According to rev-vdW-DF2, As6S2Te7 [C2/m] has a conventional cell volume (Z = 2) of 801.4 Å³.
At the LDA level, trigonal GaB2P2Sb [P3m1, trigonal] shows a conventional cell volume of 96.69 Å³, a number of atoms in the cell of 6 and a volume per atom of 16.11 Å³.
At the PBEsol level, tetragonal Ti-Pt-Au-Ag compound TiPtAuAg [I-4m2, tetragonal] shows a conventional cell volume of 125.5 Å³ and a number of formula units Z of 2.
According to r2SCAN+SOC, LuAu4In [Cmmm] has a conventional cell volume of 228.7 Å³ and a number of formula units Z of 2.
According to rev-vdW-DF2, hexagonal Sn2Se3Te [P-6m2, hexagonal] has a conventional cell volume of 318.2 Å³ and a number of formula units Z of 2.
According to PBEsol, Pd2MgCu3 [P4/mmm] has a conventional cell volume (6 atoms) of 81.15 Å³.
According to r2SCAN+D3(BJ), ZrPoTe [P63mc] has a conventional cell volume (6 atoms) of 194.4 Å³.
According to r2SCAN, orthorhombic magnesium platinum silicide MgPt2Si2 [Cmcm, orthorhombic] has a conventional cell volume of 328.3 Å³ and a number of atoms in the cell of 20.
At the PET-OMat-S (machine-learned potential) level, orthorhombic Ca-Pd-Ga-Sn compound CaPdGa2Sn [Fmm2, orthorhombic] shows a conventional cell volume (Z = 4) of 438.6 Å³.
At the r2SCAN level, cubic Cu-Sn compound Cu7Sn [Fm-3m, cubic] shows a conventional cell volume of 409.0 Å³, a number of formula units Z of 4 and a volume per atom of 12.78 Å³.
At the r2SCAN level, tetragonal K-Ca-Pt compound KCa2Pt2 [I4/mmm, tetragonal] shows a conventional cell volume (10 atoms) of 278.5 Å³.
At the r2SCAN level, CsCdAsO4 [P21/m] shows a conventional cell volume of 254.2 Å³ and a number of formula units Z of 2.
According to PBE, Na3Cd2IrO6 [C2/m] has a conventional cell volume (24 atoms) of 309.8 Å³.
According to r2SCAN, tetragonal scandium indium nitride Sc4In3N7 [I4/mmm, tetragonal] has a conventional cell volume of 336.3 Å³ and a number of atoms in the cell of 28.
At the r2SCAN level, tetragonal vanadium beryllium boride V4BeB4 [I4/mmm, tetragonal] shows a conventional cell volume of 164.3 Å³ and a number of formula units Z of 2.
At the r2SCAN level, monoclinic Rb2GeB4O9 [P21, monoclinic] shows a conventional cell volume of 872.3 Å³, a number of formula units Z of 4 and a volume per atom of 13.63 Å³.
At the SG4 level, Sb3Se4 [P63/m] shows a conventional cell volume of 366.8 Å³ and a number of formula units Z of 2.
According to PBEsol, Ga2AlPS3 [Cm] has a conventional cell volume (14 atoms) of 295.4 Å³.
At the PBEsol level, tetragonal Ba2AlSbO6 [P4/mmm, tetragonal] shows a conventional cell volume of 127.4 Å³ and a number of formula units Z of 1.
According to r2SCAN+rVV10, orthorhombic Sr3SiCl2 [Immm, orthorhombic] has a conventional cell volume of 367.7 Å³ and a number of atoms in the cell of 12.
According to LDA, monoclinic Si4GeSn3 [Cm, monoclinic] has a conventional cell volume of 390.1 Å³ and a number of formula units Z of 2.
According to PBEsol, cubic zirconium telluride Zr3Te [Pm-3n, cubic] has a conventional cell volume (Z = 2) of 169.8 Å³ and a volume per atom of 21.23 Å³.
According to PBEsol, monoclinic hafnium niobium nitride Hf3NbN4 [C2/m, monoclinic] has a conventional cell volume (16 atoms) of 177.8 Å³ and a volume per atom of 11.11 Å³.
According to LAK, CsS3F [R3m] has a conventional cell volume (hexagonal axes, Z = 3) of 535.5 Å³.
At the r2SCAN level, trigonal GaAlNP [P3m1, trigonal] shows a conventional cell volume (4 atoms) of 61.99 Å³.
At the r2SCAN level, triclinic strontium tin oxide SrSnO [P-1, triclinic] shows a conventional cell volume of 1714 Å³ and a number of formula units Z of 24.
At the PBE level, tetragonal germanium(IV) oxide [I41/amd, tetragonal] shows a conventional cell volume (12 atoms) of 131.2 Å³.
According to PBEsol, rhombohedral cadmium indium bismuth telluride CdInBiTe [R3m, rhombohedral] has a conventional cell volume (hexagonal axes) of 433.4 Å³, a number of formula units Z of 3 and a volume per atom of 36.12 Å³.
According to SG4, trigonal cesium scandium bismuth hydride CsScBiH [P3m1, trigonal] has a conventional cell volume of 134.1 Å³ and a number of atoms in the cell of 4.
At the r2SCAN+D3(BJ) level, tetragonal copper cadmium tin oxide CuCdSnO3 [P4mm, tetragonal] shows a conventional cell volume (Z = 2) of 156.0 Å³.
At the PBEsol level, orthorhombic In3Ga2As3Sb2 [Imm2, orthorhombic] shows a conventional cell volume of 567.2 Å³, a number of formula units Z of 2 and a volume per atom of 28.36 Å³.
At the r2SCAN+rVV10 level, monoclinic C4H12N12Na2O6 [C2/m, monoclinic] shows a conventional cell volume of 670.3 Å³ and a number of formula units Z of 2.